formula & symmetry & system & functional & remark & result \\
\hline
BiCuPdSe3 & P212121 & - & r2SCAN meta-GGA & - & elastic constant (C44) 14.3 GPa; elastic constant (C55) 27.6 GPa; elastic constant (C66) 26.7 GPa \\
monoclinic Au2Ba3Si4 & C2/m & - & r2SCAN meta-GGA & - & electrons per atom (filled shells, Ba 5p) 6.0; band centre from the Fermi level (filled shells, Ba 5p) -13.63 eV; electrons per atom (filled shells, Au 5d) 9.7; band centre from the Fermi level (filled shells, Au 5d) -5.02 eV; electrons per atom (filled shells, Si 3p) 3.4; band centre from the Fermi level (filled shells, Si 3p) -2.60 eV \\
tetragonal CoCu2Br4 & I-42m & - & DFT (PBEsol) & - & elastic constant C33 34.07 GPa; elastic constant C44 17.54 GPa; largest spin moment on one atom 2.244 μB; Poisson's ratio (Hill average) 0.296; longitudinal speed of sound in a polycrystal 2.847 km/s; transverse speed of sound in a polycrystal 1.534 km/s \\
amorphous germanium-antimony-sulfur (23 at.% Ge, 38 at.% Sb and 39 at.% S) & - & - & r²SCAN with HSE06's shift & a learned potential made the glass; this method failed a lab check: Tauc gap, between like materials & computed Tauc gap 0.621 eV \\
Ta8B11 & Imm2 & - & r2SCAN meta-GGA & - & elastic constant (C11) 541 GPa; elastic constant (C12) 178 GPa; elastic constant (C13) 178 GPa; elastic constant (C22) 589 GPa; elastic constant (C23) 147 GPa; elastic constant (C33) 590 GPa \\
Ba3SrPd4Te4 & C2 & +1.5% biaxial strain in the (010) plane & MACE-MPA-0 (machine-learned potential) & - & volume 30.6 Å³/atom \\
LaPt2Ge2 & P21/m & - & r2SCAN meta-GGA & - & absorption of a small sphere in water (400 to 700 nm) 21 μm²/μm³; absorption of a small sphere in water (700 to 1350 nm) 6.5 μm²/μm³ \\
hexagonal RhCa3 & P6_3/m & - & r2SCAN meta-GGA & - & absorption of a small sphere in water (400 to 700 nm) 32 μm²/μm³; absorption of a small sphere in water (700 to 1350 nm) 7.5 μm²/μm³ \\
orthorhombic HfAu2BaTe4 & I222 & - & MS0 & doubtful: it includes the strain energy of another functional's geometry & formation energy -0.75 eV/atom \\
monoclinic Ge2SiSe4 & P2_1/c & - & r²SCAN+rVV10 & - & gap slope with pressure -227 meV/GPa; computed gap slope with log volume 4.27 eV; computed least direct gap slope with log volume 4.33 eV; hydrostatic bulk modulus 18.8 GPa \\
trigonal Mg2BaSb2 & P-3m1 & at 600 K & r²SCAN+rVV10 & - & lattice thermal conductivity within one 100 nm grain (a) 2.6 W/(m K); lattice thermal conductivity within one 100 nm grain (b) 2.6 W/(m K); lattice thermal conductivity within one 100 nm grain (c) 2.4 W/(m K) \\
rhombohedral Zn2PtPdO4 & R-3m & 1 + 1 superlattice & MS-B86bl & - & density of states within about 0.4 eV of the Fermi level 0.600 states/eV per atom \\